Calculated properties

We ran r2SCAN with spin–orbit coupling on p-type carriers in 4H-ZnS (P6<sub>3</sub>mc, no. 186) and found that its maximum power factor per unit relaxation time (PF/τ) at 300 K is 10 ×10¹⁰ W/(m K² s), its maximum power factor per unit relaxation time (PF/τ) at 600 K is 27 ×10¹⁰ W/(m K² s) and its maximum power factor per unit relaxation time (PF/τ) at 900 K is 46 ×10¹⁰ W/(m K² s). We ran r2SCAN+rVV10 on Rb<sub>2</sub>LaThS<sub>4</sub> (P2/m, no. 10) and found that its magnitude of the Th quadrupole coupling constant is 806 MHz and its maximum thorium nuclear quadrupole resonance (NQR) frequency is 239 MHz. When a two-dimensional crystal of In<sub>2</sub>Ga<sub>4</sub>Te<sub>3</sub>Se<sub>3</sub> (Cm, no. 8) (1-layer slab) is calculated with MACE-MPA-0+D3(BJ) (machine-learned potential), the energy of cleavage is 0.3 J/m². When Y<sub>6</sub>MnSn<sub>2</sub>S<sub>14</sub> (P3, no. 143) (at a temperature of 600 K) is calculated with r2SCAN, the frequency below which phonons contribute 50% of κ<sub>L</sub> in 100 nm grains is 38 cm⁻¹ and the frequency below which phonons contribute 90% of κ<sub>L</sub> in 100 nm grains is 123 cm⁻¹. When YPtSiGe (Cm, no. 8) is calculated with SCAN+rVV10 (remark: doubtful: it includes the strain energy of another functional's geometry), the energy per atom referenced to the C2/m atomic arrangement is 4.116 meV/atom. We ran r2SCAN on MgO (at a temperature of 300 K) and found that its κ<sub>L</sub> is 58 W/(m·K), its isotope-pure lattice thermal conductivity (LTC) is 66 W/(m·K), its κ<sub>L</sub> at 100 nm grain size is 34 W/(m·K), its phononic thermal diffusivity is 18 mm²/s, its constant-volume heat capacity is 3.28 MJ/(m³ K) and its C<sub>v</sub>-weighted anharmonic phonon linewidth as % of frequency is 0.72. In experiments on it, the thermal conductivity is 38 W/(m K) (ceramic, 298 K). When Li on Ge's site in Li2SrGeS4 (I-42m) is calculated with HSE06 (remark: further charges may be stable), the transition level (+3/+1) above E<sub>v</sub> is 0.55 eV, the transition level (+3/+1) below E<sub>c</sub> is 2.69 eV, the transition level (+1/-1) above E<sub>v</sub> is 1.22 eV, the transition level (+1/-1) below E<sub>c</sub> is 2.02 eV, the transition level (-1/-3) above E<sub>v</sub> is 2.34 eV and the transition level (-1/-3) below E<sub>c</sub> is 0.91 eV. When La2Au3Zn (Fmmm) is calculated with r2SCAN, the bare Drude plasma energy is 4.33 eV, the unscreened plasma energy (minimum over polarisation directions) is 3.95 eV, the lowest plasmon energy ħω_pl is 11.79 eV, the localized surface plasmon resonance quality factor −ε<sub>1</sub>/ε<sub>2</sub> at 633 nm is 1.3, the absorptance averaged over the solar spectrum in the opaque limit is 33 % and the luminous transmittance of a 10 nm thick film is 44 %. We ran r2SCAN on Mg2NiIn3 (Cmcm) and found that its reflectance dip wavelength is 690 nm and its reflectance at the dip minimum is 63 %. We ran r2SCAN+D3(BJ) on Pt2SSe3 (Cm) (at 6 GPa) and found that its longest Pt–X distance (X = first-shell neighbor) is 2.500 Å and its change in cell volume is -11.33 %. When Sr<sub>2</sub>GaSn<sub>3</sub> (Pmm2, no. 25) is calculated with r2SCAN, the reflectivity at 450 nm is 45 %, the reflectivity at 550 nm is 52 %, the reflectivity at 633 nm is 45 % and the reflectivity at 650 nm is 44 %. When Pd<sub>15</sub>Cu<sub>4</sub>Ag (P4/mmm, no. 123) is calculated with r2SCAN, the interband part of Im ε(ω) at a photon energy of 0.5 eV is 68, the interband part of Im ε(ω) at a photon energy of 0.75 eV is 38, the interband part of Im ε(ω) at a photon energy of 1 eV is 33, the interband part of Im ε(ω) at a photon energy of 1.25 eV is 26, the interband part of Im ε(ω) at a photon energy of 1.5 eV is 24 and the interband part of Im ε(ω) at a photon energy of 2 eV is 17. We ran r2SCAN on La<sub>2</sub>NiZn<sub>5</sub> (Cmcm, no. 63) and found that its perceptual lightness L* is 82, its CIE a* is 0.00, its CIELAB b* is 3 and its chroma (C*<sub>ab</sub>) is 3. When Sr<sub>4</sub>NF<sub>5</sub> (Immm, no. 71) is calculated with r2SCAN, the electron Fröhlich coupling constant is 3.02, the electron-polaron binding energy E<sub>b</sub> is 146 meV, the electron polaron effective mass is 0.91 m₀, the Fröhlich coupling constant α for holes is 13.6 and the effective longitudinal optical phonon frequency is 46 meV. When Sr8Bi5As (I-4) is calculated with r2SCAN, the ρ<sub>calc</sub> is 5.95 g/cm^3, the formation energy ΔE<sub>cp</sub> relative to the most competing phases is 38 meV/atom, the E<sub>coh</sub> is 3.16 eV per atom and the D(E<sub>F</sub>) is 0.76 per eV per atom. When Cs<sub>2</sub>CdU<sub>3</sub>S<sub>8</sub> (R3m, no. 160) is calculated with r2SCAN+rVV10 shifted to the HSE06 gap, the calculated absorption edge offset above E<sub>g</sub> is 0.07 eV, the absorption threshold for vertical transitions at α = 10 μm⁻¹ is 2.34 eV, the α at 589 nm (direct transitions only) is 0.00 per μm and the ideal solar cell efficiency for a 0.5 μm thick absorber with direct absorption only is 17.5 %. When Rb2KCdCl5 (Immm) is calculated with HSE06, the calculated E<sub>g</sub> (direct) is 5.00 eV and the calculated energy gap including spin-orbit interaction is 4.94 eV. When Ho(10-10) [P6<sub>3</sub>/mmc]/ZnS(100) [F-43m] is calculated with r2SCAN+rVV10, the shortest film–substrate distance is 2.70 Å and the interface dipole potential step ΔV is -2.57 eV. When AgAu<sub>9</sub>Sn<sub>2</sub> (P-1, no. 2) is calculated with r2SCAN, the per-atom electron population of the occupied Ag(4d) states is 9.9, the band center ε_4d − E<sub>F</sub> of occupied Ag states is -4.46 eV, the per-atom electron population of the occupied Au(5d) states is 9.7, the band center ε_5d − E<sub>F</sub> of occupied Au states is -4.31 eV, the per-atom electron population of the occupied Sn(5s) states is 1.7 and the band center ε_5s − E<sub>F</sub> of occupied Sn states is -7.09 eV. We ran r2SCAN+D3(BJ) on B<sub>2</sub>PAs (P-4m2, no. 115) (at p = 12 GPa) and found that its mean atomic volume is 12 Å^3/atom. When Ga<sub>7</sub>S<sub>10</sub> (R32, no. 155) is calculated with r2SCAN, the m<sub>e</sub>* (DOS) is 2.4 m₀, the conduction-band effective DOS at 300 K is 9.6e+19 per cm³, the energy separation to the next conduction band is 0.03 eV, the hole effective mass is 7.4 m₀, the hole DOS mass m<sub>dh</sub> is 12 m₀ and the valence band effective density of states N<sub>v</sub> at 300 K is 1.1e+21 per cm³. We ran HSE06 with spin–orbit coupling on p-type carriers in Ba<sub>2</sub>Ag<sub>2</sub>ZnO<sub>2</sub>Se<sub>2</sub> (Cmce, no. 64) and found that its Seebeck coefficient α for a doping density of 1e+18/cm³ at 600 K is 595 uV/K, its Seebeck coefficient α for a doping density of 1e+19/cm³ at 600 K is 398 uV/K, its Seebeck coefficient α for a doping density of 1e+20/cm³ at 600 K is 212 uV/K and its Seebeck coefficient α for a doping density of 1e+21/cm³ at 600 K is 86 uV/K. When C8H8ClN3S (P-1) is calculated with r2SCAN+rVV10, the C<sub>11</sub> is 30.2 GPa, the C<sub>12</sub> is 9.3 GPa, the C<sub>13</sub> is 21.8 GPa, the C<sub>22</sub> is 19.2 GPa, the C<sub>23</sub> is 6.4 GPa and the C<sub>33</sub> is 33.1 GPa. We ran r2SCAN on the (116) surface of Zr5Hg2In (I4/mmm) and found that its E<sub>surf</sub> is 1.6 J/m².